formula  space group  theory  direction-averaged hole mass mh (harmonic mean) [m0]
CsAgS  P-6m2, no. 187  MS0  0.395